{"formula": "calomel (HgCl)", "xc": "HSEsol", "calculated band gap [eV]": 3.64, "measured": "band gap = 3.5 eV"}
{"formula": "TlHF2", "sg": "R-3m, #166", "case": "+0.5% [0001] uniaxial strain", "xc": "vdW-DF3-opt2", "calculated band gap [eV]": 3.52}
{"formula": "L12 ZrIr3", "xc": "DFT (r2SCAN)", "calculated band gap [eV]": 0.00}
{"formula": "K10O3I4", "sg": "I4/mmm, #139", "xc": "DFT (r2SCAN)", "calculated band gap [eV]": 1.66}